First-principles data

Within r²SCAN, Ag₅Au₂Al (space group #55) is found to have a reflectance (450 nm) of 76 %, a reflectance (550 nm) of 80 %, a reflectance (633 nm) of 82 % and a reflectance (650 nm) of 82 %. SrAg₃Ge (space group #129) was studied in r²SCAN, where its reflectance (450 nm) equals 64 %, its reflectance (550 nm) equals 67 %, its reflectance (633 nm) equals 61 % and its reflectance (650 nm) equals 59 %. La₂IrPd₃Al₄ (space group #115) was studied in r²SCAN, where its reflectance (450 nm) equals 47 %, its reflectance (550 nm) equals 61 %, its reflectance (633 nm) equals 58 % and its reflectance (650 nm) equals 58 %. Within r²SCAN, Ca₃Pt₂Sb₃ (space group #63) is found to have a reflectance (450 nm) of 47 %, a reflectance (550 nm) of 41 %, a reflectance (633 nm) of 45 % and a reflectance (650 nm) of 45 %. Ba₂CaMg₃Sn₄ (space group #115) was studied in r²SCAN, where its reflectance (450 nm) equals 49 %, its reflectance (550 nm) equals 48 %, its reflectance (633 nm) equals 45 % and its reflectance (650 nm) equals 45 %. Within r²SCAN, CaSc₂Ga₉ (space group #123) is found to have a reflectance (450 nm) of 73 %, a reflectance (550 nm) of 75 %, a reflectance (633 nm) of 73 % and a reflectance (650 nm) of 73 %. Within r²SCAN, MoAlSi (space group #43) is found to have a reflectance (450 nm) of 41 %, a reflectance (550 nm) of 46 %, a reflectance (633 nm) of 51 % and a reflectance (650 nm) of 52 %. Within r²SCAN, CaLaCu₄ (space group #71) is found to have a reflectance (450 nm) of 48 %, a reflectance (550 nm) of 49 %, a reflectance (633 nm) of 66 % and a reflectance (650 nm) of 67 %. Within r2SCAN+rVV10, Sb₄As₃ (space group #166) is found to have a reflectance (450 nm) of 71 %, a reflectance (550 nm) of 65 %, a reflectance (633 nm) of 64 % and a reflectance (650 nm) of 64 %. HfTa₅Mo₆ (space group #71) was studied in r²SCAN, where its reflectance (450 nm) equals 47 %, its reflectance (550 nm) equals 49 %, its reflectance (633 nm) equals 52 % and its reflectance (650 nm) equals 54 %. Mg₃ZrAg₄ (space group #123) was studied in r²SCAN, where its reflectance (450 nm) equals 62 %, its reflectance (550 nm) equals 55 %, its reflectance (633 nm) equals 57 % and its reflectance (650 nm) equals 59 %. Within r²SCAN, Ti2GeN (space group P63/mmc) is found to have a reflectance (450 nm) of 50 %, a reflectance (550 nm) of 55 %, a reflectance (633 nm) of 52 % and a reflectance (650 nm) of 52 %. Within r²SCAN, SrNi₂Zn₂ (space group #139) is found to have a reflectance (450 nm) of 60 %, a reflectance (550 nm) of 58 %, a reflectance (633 nm) of 62 % and a reflectance (650 nm) of 62 %. Within r2SCAN+rVV10, Sr₂Pd₄SnBi₃ (space group #115) is found to have a reflectance (450 nm) of 31 %, a reflectance (550 nm) of 47 %, a reflectance (633 nm) of 63 % and a reflectance (650 nm) of 64 %. Y₃Ag₄Ga₂ (space group #12) was studied in r²SCAN, where its reflectance (450 nm) equals 36 %, its reflectance (550 nm) equals 57 %, its reflectance (633 nm) equals 62 % and its reflectance (650 nm) equals 62 %. Sc₆In₂ON (space group #225) was studied in r²SCAN, where its reflectance (450 nm) equals 50 %, its reflectance (550 nm) equals 47 %, its reflectance (633 nm) equals 49 % and its reflectance (650 nm) equals 54 %. Within r²SCAN, NiZnSi (space group #62) is found to have a reflectance (450 nm) of 48 %, a reflectance (550 nm) of 52 %, a reflectance (633 nm) of 55 % and a reflectance (650 nm) of 55 %. Within r²SCAN, Y2NiZnSi2 (space group Pmm2) is found to have a reflectance (450 nm) of 26 %, a reflectance (550 nm) of 43 %, a reflectance (633 nm) of 61 % and a reflectance (650 nm) of 63 %. Nb₄CoNi (space group #124) was studied in r²SCAN, where its reflectance (450 nm) equals 58 %, its reflectance (550 nm) equals 60 %, its reflectance (633 nm) equals 63 % and its reflectance (650 nm) equals 64 %. BaBiAs (space group #12) was studied in r2SCAN+rVV10, where its reflectance (450 nm) equals 36 %, its reflectance (550 nm) equals 41 %, its reflectance (633 nm) equals 38 % and its reflectance (650 nm) equals 38 %. Within r²SCAN, La5Pd5Pt2 (space group C2/m) is found to have a reflectance (450 nm) of 44 %, a reflectance (550 nm) of 44 %, a reflectance (633 nm) of 49 % and a reflectance (650 nm) of 50 %. BaCu2As2 (space group P4/nmm) was studied in r²SCAN, where its reflectance (450 nm) equals 39 %, its reflectance (550 nm) equals 28 %, its reflectance (633 nm) equals 30 % and its reflectance (650 nm) equals 33 %. Y₂Ni₄AuGe₃ (space group #115) was studied in r²SCAN, where its reflectance (450 nm) equals 45 %, its reflectance (550 nm) equals 56 %, its reflectance (633 nm) equals 56 % and its reflectance (650 nm) equals 55 %. Within r²SCAN, Ba₂Mg₃Zn₄ (space group #64) is found to have a reflectance (450 nm) of 58 %, a reflectance (550 nm) of 62 %, a reflectance (633 nm) of 69 % and a reflectance (650 nm) of 70 %.